Simulation summary

cadmium manganese bromide CdMn₂Br₆ (space group P3̄1m, #162), nanosheet, 1L nanosheet / HSE / conduction band minimum below the vacuum level: 3.16 eV
(010)-oriented CuInSTe surface (space group Cc, #9), film 4.1 angstroms in thickness / r²SCAN / conduction band minimum below the vacuum level: 3.64 eV
Ca5Al6O14 (space group Cmc21), (100) surface, ending in CaAl2O4 over 2 O, from the bulk band edges / r²SCAN / conduction band minimum below the vacuum level: 1.91 eV
CsSmSiS4 (space group P212121), (011) surface, ending in half a plane of S over half a plane of Sm, S, Si, half a plane of S and S, from the bulk band edges / r²SCAN+rVV10 (remark: 4f levels left out) / conduction band minimum below the vacuum level: 2.87 eV
LiO₂Cl (space group P4₂/ncm, #138), nanosheet, 1L nanosheet / r²SCAN+D3(BJ) / conduction band minimum below the vacuum level: 1.53 eV
copper cadmium gallium selenide CuCd₂GaSe₄ (space group I4̄2m, #121), (110)-oriented surface, terminated by CuGaSe₂ over Cd₂Se₂, from the bulk band edges / r²SCAN+rVV10 / conduction band minimum below the vacuum level: 4.82 eV
(010)-oriented ordered Hg₀.₅Cd₀.₅Se surface (space group Pmn2₁, #31), terminated by HgSe over HgSe, from the bulk band edges / r²SCAN+rVV10 / conduction band minimum below the vacuum level: 5.51 eV
TlNbOBr₄ (space group C2, #5), nanosheet, 2-layer-thick film / optB88-vdW / conduction band minimum below the vacuum level: 5.83 eV
(101)-oriented RbF·H₂O surface (space group Pnma, #62), terminated by RbO₂ over 2 H, from the bulk band edges / r²SCAN / conduction band minimum below the vacuum level: 0.61 eV
KAlH4P4O14 (space group P-1), (010) surface, ending in half a plane of KH2 over O, from the bulk band edges / r²SCAN+rVV10 / conduction band minimum below the vacuum level: 0.29 eV
In4AsP3 (space group Amm2), (001) surface, ending in half a plane of In over 2 P, from the bulk band edges / HSE / conduction band minimum below the vacuum level: 3.93 eV
barium zinc sulfide Ba₂ZnS₃ (space group Pnma, #62), (001)-oriented surface, terminated by Zn over S, from the bulk band edges / r²SCAN+rVV10 / conduction band minimum below the vacuum level: 3.23 eV
BaSrAuAs (space group F-43m), (110) surface, ending in BaSrAuAs over BaSrAuAs, from the bulk band edges / HSE / conduction band minimum below the vacuum level: 2.33 eV
(100)-oriented strontium zinc oxide surface (space group Pnma, #62), film 14.5 angstroms in thickness / GGA-PBEsol (remark: doubtful: the cells may differ in a second way, such as a distortion that only some of them made, so their differences needn't come from the stated change) / conduction band minimum below the vacuum level: 4.18 eV
(110)-oriented monoclinic Y₂MoO₆ surface, terminated by a half-occupied layer of O over O, O, Mo, 2 O, Y, a half-occupied layer of O and Y, from the bulk band edges / r²SCAN / conduction band minimum below the vacuum level: 5.69 eV
(101̄2)-oriented ordered Mg₀.₅Zn₀.₅Se surface (space group P3m1, #156), terminated by a half-occupied layer of Mg over Se, from the bulk band edges / r²SCAN+rVV10 / conduction band minimum below the vacuum level: 4.22 eV